Computed values

When Y$_6$Si$_2$TeS$_3$ (C2/m) is calculated with r²SCAN, the imaginary part of the dielectric constant due to interband transitions at 3 eV is 7.3 and the imaginary part of the dielectric constant due to interband transitions at 5 eV is 6.9.